TaWAl6 [P4/mmm] / r2SCAN / shortest Al–Al bond length 2.70 Å / NN Ta–Al separation 2.70 Å / NN W–Al separation 2.70 Å
MoMg2O4 [P4122], absolute temperature 300 K / r2SCAN+U / frequency below which phonons contribute 50% of κL in 100 nm grains 94 cm-1 / frequency below which phonons contribute 90% of κL in 100 nm grains 225 cm-1
ordered Sc1.5In0.5N [P63/mmc] / r2SCAN / max. phonon frequency 559 cm-1 / mean vibrational frequency 304 cm-1 / equivalent Debye temperature for the first phonon frequency moment 583 K / widest gap in the phonon density of states 52 cm-1 / energy of zero-point lattice vibrations 56.5 meV per atom / cv at 298 K 0.442 J g⁻¹ K⁻¹
ordered Hf1.5Ti0.5CN [P-6m2] / PBEsol / density of states within about 0.2 eV of the Fermi energy 0.301 states/eV per atom / Voigt–Reuss–Hill shear modulus 120.0 GPa / Young's modulus E in the Hill approximation 311.1 GPa / elastic stiffness constant C11 486.8 GPa / elastic stiffness constant C12 158.9 GPa / elastic stiffness constant C13 106.5 GPa
Zn6NbSc [P4/mmm] / r2SCAN / CIELAB lightness L* 74 / a* (CIELAB colour) 8 / b* coordinate in CIELAB colour space 6 / C* (CIELAB color) 10
V3Cr3Ge2 [R32] / HSE06 / wavenumber of the lowest-lying optical phonon at the Brillouin zone centre (negative if imaginary) 150.4 cm-1
(001)-oriented CuYSe2 surface [C2/m], outermost layer Se, subsurface Y / r2SCAN / outward shift δz of outer Se atoms with respect to mid-slab 0.01 Å
SmKP2S6 [P21] / r2SCAN (remark: signs depend on the cell's orientation) / Pockels coefficient r12 1.17 pm/V / Pockels coefficient r22 1.04 pm/V / Pockels coefficient r61 0.78 pm/V / Pockels coefficient r41 -0.47 pm/V / Pockels coefficient r32 -0.46 pm/V / Pockels coefficient r43 -0.24 pm/V
CoAg3Ti3Al [C222] / MACE-MPA-0 (machine-learned potential) (remark: doubtful: it relaxed to a cell whose proportions differ from the given one's by over 8%) / atomic volume 16.1 Å^3/atom
wurtzite indium(III) nitride [P63mc] / r2SCAN with spin–orbit coupling (remark: The undoped crystal's own electrons and holes change the coefficient by 10 μV/K or more up to 10¹⁹ per cm³ at 300 K, up to 10²⁰ at 600 K and up to 10²⁰ at 900 K, and the second set's often at heavier doping and lower temperature too. Those values, of which some even have their sign reversed, hang on the gap, and on giving electrons and holes the same relaxation time. r2SCAN usually makes a gap too narrow. HSE06 gives these bands a gap of 0.68 eV) / a-axis Seebeck coefficient αa (undoped, T = 300 K) -100 uV/K / a-axis Seebeck coefficient αa (undoped, T = 600 K) -87 uV/K / a-axis Seebeck coefficient αa (undoped, T = 900 K) -81 uV/K / intrinsic Scc(300 K) -106 uV/K / intrinsic Scc(600 K) -94 uV/K / intrinsic Scc(900 K) -87 uV/K
cubic rubidium nickel fluoride [Pm-3m] / r2SCAN+U and HSE06 / wavenumber of the most intense infrared band 388 cm-1 / absolute infrared intensity of the most intense band 498 km/mol / total IR intensity 1011 km/mol / highest polar LO phonon frequency 474 cm-1
Cu3TaTe4(100) [P-43m]/PbF4(001) [I4/mmm] junction / r2SCAN+rVV10 / ideal work of separation 3.21 J/m2 / shortest interfacial contact distance 1.85 Å
TiP4 [C2/c] / r2SCAN / maximum sphere-projected spin moment 0.57 μ_B
(100)-oriented Cu3Au4 surface [I4/mmm], 7.3 Å thin film / r2SCAN+SOC (remark: doubtful: it includes the strain energy of another functional's geometry) / specific surface energy 1.28 J/m2
MnCr2O4 [Fd-3m] / r2SCAN+U / manganese electric field gradient (Vzz) 0.00 ×10²¹ V/m² / chromium electric field gradient (Vzz) -2.07 ×10²¹ V/m² / asymmetry parameter of the electric field gradient at Cr 0.00 / absolute value of the nuclear quadrupole coupling constant of chromium 7.52 MHz / highest zero-field quadrupole resonance frequency of the Cr nuclei 3.76 MHz / oxygen electric field gradient (Vzz) -0.163 ×10²¹ V/m²
CsBr3 [Pnma], (010) surface, 16.4 Å film / PBEsol+D3 / valence band maximum below the vacuum level 5.98 eV